Calculations on SrYMg4Pt2 intermetallic (Amm2, no. 38) with r2SCAN meta-GGA yield a volume of the unit cell of 368.5 Å³, a number of atoms in the cell of 16 and a volume per atom of 23.03 Å³.

Calculations on Zn3SeTe2 (Imm2, no. 44) with DFT-LDA yield a cell volume V (12 atoms) of 311.7 Å³.

Calculations on rocksalt lead selenide (Fm-3m, no. 225) with r2SCAN meta-GGA yield a volume of the unit cell (8 atoms) of 234.9 Å³.

Calculations on potassium sodium selenide (KNaSe) (F-43m, no. 216) with DFT (PBEsol) yield a volume of the unit cell of 380.7 Å³ and a number of formula units Z of 4.

Calculations on Gd2MgZn intermetallic (Fm-3m, no. 225) with DFT (PBE) yield a unit cell volume of 409.0 Å³ and a number of formula units Z of 4.

Calculations on Nb3S5Te (Cm) with rVV10 yield a volume of the unit cell of 387.6 Å³ and a number of atoms in the cell of 18.

With r2SCAN meta-GGA, we obtain for parkerite-type Bi2Pd3Se2 a unit cell volume of 624.4 Å³ and a number of atoms in the cell of 28.

With r2SCAN meta-GGA, we obtain for Co5Ni intermetallic (Pm, no. 6) a unit cell volume of 63.74 Å³, a number of formula units Z of 1 and a volume per atom of 10.62 Å³.

With r2SCAN meta-GGA, we obtain for hafnium zirconium oxide (HfZrO) (P3m1, no. 156) a conventional cell volume of 46.83 Å³ and a number of formula units Z of 1.

Calculations on GaSn intermetallic (I-4m2, no. 119) with DFT (PBE) yield a cell volume (Z = 2) of 95.35 Å³.

Calculations on copper cadmium aluminum sulfide (CuCd2AlS4) (I-4, no. 82) with HSE06 hybrid DFT yield a unit cell volume (16 atoms) of 349.0 Å³.

Calculations on HfZrNb2Ga2 intermetallic (P4/nmm, no. 129) with r2SCAN meta-GGA yield a conventional cell volume of 223.4 Å³ and a number of formula units Z of 2.

Calculations on NbMo4Pt2Al intermetallic (P-4m2, no. 115) with HSE06 hybrid DFT yield a volume of the unit cell (Z = 1) of 123.7 Å³.

With r2SCANh, we obtain for magnesium zinc sulfide (Mg3ZnS4) (Pmn21, no. 31) a unit cell volume of 350.2 Å³ and a number of formula units Z of 2.

Calculations on Ga2SbP (P-4m2) with DFT (PBEsol) yield a unit-cell volume of 96.25 Å³, a number of atoms in the cell of 4 and a volume per atom of 24.06 Å³.

With optB88-vdW, we obtain for half-Heusler HfPtGe (F-43m) a unit cell volume (Z = 4) of 236.3 Å³.